Computed values

fluorite-type CuAl₂
functional: PBE
volume of the unit cell: 196.3 Å³
number of atoms in the cell: 12
volume per atom: 16.35 Å³